- Ca2(SeO3)(SeO4) [P-1]: r2SCANh E_form -1.91 eV per atom
- beta-LiAl [Fd-3m], under biaxial strain of +1% in the (001) plane: DFT (PBE) DOS within ~0.2 eV of E_F 0.176 states/eV per atom, average Fermi velocity 5.674 10⁵ m/s, ħω_p (directional average) 3.019 eV, free-carrier plasma energy in the ab plane 3.180 eV, Drude ħω_p (c-axis component) 2.668 eV, bulk resistivity × MFP, directional mean 32.98 10⁻¹⁶ Ω m²
- KNaSO4 [P3m1]: DFT (r2SCAN) ρ 2.72 g/cm³, energy above the convex hull of competing phases 14 meV atom⁻¹, cohesive energy E_c 4.32 eV per atom
- AcGaO3 [Cm]: DFT (r2SCAN) optical dielectric constant 3.93
- GaSBr, nanosheet, isotropic in-plane strain of +0.5%: DFT (PBEsol) (remark: doubtful) lowest ω_opt(Γ) (< 0 if imaginary) 27.30 cm^-1
- Rb2TiI6 [Fm-3m]: r2SCAN+rVV10 ρ 4.54 g/cm³, energy above the convex hull of competing phases -29 meV atom⁻¹, cohesive energy E_c 2.96 eV per atom
- Zr2HgH2 [I4/mmm], (103) face: r2SCAN+rVV10 WF 4.21 eV
- LiReO4 [P2/c]: DFT (r2SCAN) ρ 6.48 g/cm³, energy above the convex hull of competing phases 47 meV atom⁻¹, cohesive energy E_c 5.36 eV per atom; vs experimental value: LiReO4 (phase not stated): density 4.61 g/cm³
- Sn2SbCl [R-3m]: DFT (r2SCAN) atomic volume 30.1 A^3/atom
- Tl2Ba2O3 [R-3m]: DFT (r2SCAN) ρ 7.68 g/cm³, energy above the convex hull of competing phases 36 meV atom⁻¹, cohesive energy E_c 4.26 eV per atom
- Ba3PbSe4 [Pm-3m]: hybrid DFT (HSE06) (remark: doubtful: it includes the strain energy of another functional's geometry) formation energy referenced to the Fm-3m phases of BaSe and PbSe 32.90 meV atom⁻¹
- In2NAs [P3m1], (11-20) face, slab thickness = 7.9 Å: DFT (PBE) surface formation energy 0.19 J m⁻²
- cristobalite-like GeSe2 [I-42d], (110) face, slab thickness = 8.2 Å: DFT (PBEsol) surface ionization potential (IP) 6.04 eV
- O3-NaTiO2 [R-3m], double counting: fixed, kelvin: 600: PBEsol+DMFT at 600 K with a fixed double counting percentage of magnetic-ion-derived states at the poorer edge of the DMFT gap E_g, reported as 0 if E_g is zero or set by a wide band 0.0 %
- AuCu3-type ScIn3 [Pm-3m]: DFT (r2SCAN) ρ 7.14 g/cm³, energy above the convex hull of competing phases -46 meV atom⁻¹, cohesive energy E_c 3.20 eV per atom, density of states at the Fermi level 0.52 per eV per atom
- NaCuS [Cmcm]: r2SCAN+rVV10 with independent particles and HSE06's gap, at 589 nm double refraction at 589 nm (if that is longer than the direct-gap wavelength) 0.352, refractive index at 589 nm (for photon energies below the direct gap) 2.38